Computed values

Task: estimate the r²SCAN result for Ni3TlPbS2 [R-3m] (remark: the magnetic order is undecided).
Answer: maximum atomic magnetic moment μ_max 0.22 μB, saturation magnetic polarisation Js 0.07 T, magnitude of the spin polarization at the Fermi level 6 % and energy of the lowest non-ferromagnetic order relative to the ferromagnetic state 3 meV per magnetic atom

Task: estimate the G₀W₀@r2SCAN result for I1 O6 Pb1 Y1 [P-31c, No. 163].
Answer: quasi-particle gap from single-shot GW 3.85 eV